Calculations on V4Se7S [P3m1] (spins alternating (0001) planes) with MS-PBEl yield a net magnetization of 0.0 μB/atom.
Calculations on Ti8CN3 [Cmmm] with r²SCAN yield a net magnetization of 0.0 μB/atom.